Computed values

formula & symmetry & case & method & remark & result \\
\hline
Cu$_{2}$SiO$_{3}$ & C2, no. 5 & - & r²SCAN & - & V/N 13.1 Å³ per atom \\
CaCuAsO$_{4}$ & Imma, no. 74 & - & r²SCAN & - & incompressibility 88 GPa \\
RbSb$_{2}$ & C2/m, no. 12 & (2 0 $\bar{1}$) facet, Rb termination above Sb & r²SCAN+rVV10 & - & surface formation energy 0.31 J/m2 \\
KCaBe$_{2}$(BO$_{3}$)$_{2}$F & P$\bar{3}$1c, no. 163 & conduction electrons & HSE06 with spin–orbit coupling & - & thermopower at 600 K for a doping level of 1e+18 cm⁻³ -513 μV/K; thermopower at 600 K for a doping level of 1e+19 cm⁻³ -318 μV/K; thermopower at 600 K for a doping level of 1e+20 cm⁻³ -143 μV/K \\
Cu(111)/K-terminated KMgF$_{3}$(001) & - & - & r²SCAN+rVV10 with HSE06 band edges & - & Schottky barrier height for electrons 5.63 eV \\
K$_{4}$TlF$_{5}$ & Immm, no. 71 & - & r²SCAN shifted to the HSE06 gap & - & index of refraction for a-polarized light (589 nm) 1.59; refractive index n along [010] at λ = 589 nm 1.59; n$_{c}$(589 nm) 1.57 \\
Sr$_{6}$Bi$_{2}$ON & Fm$\bar{3}$m, no. 225 & - & r²SCAN+rVV10 & - & stiffness coefficient c$_{11}$ 84.5 GPa; stiffness coefficient c$_{12}$ 27.7 GPa; stiffness coefficient c$_{44}$ 35.5 GPa \\
La$_{3}$CuAg$_{2}$ & Cmmm, no. 65 & - & r²SCAN & - & hyperbolic spectral bandwidth Δ(ħω) 0.00 eV; mean imaginary part of the interband dielectric function from 800 to 2500 nm 27 \\
BaNi$_{5}$Sb$_{3}$ & Cmcm, no. 63 & - & r²SCAN & - & net magnetic moment μ 0.00 μB per atom \\
Ca2CuGe3 & Fmmm & - & r²SCAN & - & Ca 3d contribution to N(E$_{F}$) in states per eV per Ca atom 0.16; Cu 3d contribution to N(E$_{F}$) in states per eV per Cu atom 0.039; Ge 4s contribution to N(E$_{F}$) in states per eV per Ge atom 0.004; Ge 4p contribution to N(E$_{F}$) in states per eV per Ge atom 0.15 \\
Ac$_{3}$As$_{2}$Se & Immm, no. 71 & - & r²SCAN+rVV10 & - & real dielectric function ε$_{1}$(633 nm) 7.6; imaginary relative permittivity (2nk) at 633 nm 1.9 \\
Bi$_{3}$AuS$_{5}$ & C2/m, no. 12 & - & r²SCAN+rVV10 & - & n-type DOS effective mass 0.35 mₑ; conduction-band effective DOS at 300 K 5.2e+18 per cm³; CB1–CB2 separation 0.26 eV; m$_{h}$* 0.34 mₑ; m$_{dh}$* 0.30 mₑ; effective density of states at the valence band edge at 300 K 4e+18 per cm³ \\
zinc-blende GaP & F-43m & Cd on Ga's site next to interstitial H & HSE & shallow levels aren't counted & highest stable charge state q$_{max}$ 0 e; lowest stable q -2 e \\
Al$_{3}$BP$_{4}$ & Cm, no. 8 & - & GGA-PBEsol & - & incompressibility 96 GPa \\
Ag on c-BN(001) & - & - & r²SCAN & - & energy per unit interface area 5.73 J/m2 \\
Sr2Ag7Al12 & P-6 & - & r²SCAN & - & L* value 85; color coordinate a* -1; CIE 1976 b* coordinate -2; CIELAB chroma C* 2 \\
Tb$_{2}$AlGe$_{3}$ & Pnma, no. 62 & - & r²SCAN & - & resistivity–mean free path product along the worst axis 54.9 ×10⁻¹⁶ Ω m² \\
Sc2C & P-3m1 & (01-13) surface & r²SCAN & - & E$_{vac}$ − E$_{F}$ 3.13 eV \\
hexagonal Co(0001) grown on face-centered cubic Al(111) & - & - & r²SCAN+rVV10 & - & W$_{sep}$ 3.56 J/m2; shortest interatomic distance across the interface 2.28 angstrom; V$_{CPD}$ 1.05 eV \\
V$_{2}$Ru$_{3}$Fe$_{3}$ & R3m, no. 160 & Os incorporated on the Fe sublattice (Os$_{Fe}$) (next to 1 Fe, 7 Ru and 6 V), 1 in 12 & MACE-MPA-0 (machine-learned potential) & - & energy of substitution 0.97 eV \\
ScRhSn & P$\bar{6}$2m, no. 189 & - & r²SCAN & - & n(Sc 3d) per atom summed over filled states 1.8; scandium 3d band centre (filled states only, Fermi level at zero) -1.98 eV; n(Rh 4d) per atom summed over filled states 8.5; rhodium 4d band centre (filled states only, Fermi level at zero) -2.37 eV; n(Sn 5s) per atom summed over filled states 1.4; tin 5s band centre (filled states only, Fermi level at zero) -7.89 eV \\
Hf$_{4}$ZrCu & P4/mmm, no. 123 & - & r²SCAN & - & Cu NQCC (absolute value) 19.6 MHz; highest pure quadrupole resonance frequency of copper 9.81 MHz \\
KV4O8 & C2/m & - & r²SCAN+U & - & effective density of states at the valence band edge at 300 K 2.5e+20 per cm³; valence-band separation E$_{v1}$ − E$_{v2}$ within the VBM spin channel 0.01 eV; depth of the opposite-spin valence-band top below the VBM 2.07 eV \\
RhAsP & P21/c & - & r²SCAN & - & hole effective mass at 4° from the a* axis 0.18 mₑ; hole mass 4° off the c-axis 0.75 mₑ; m*$_{h}$,b 1.1 mₑ \\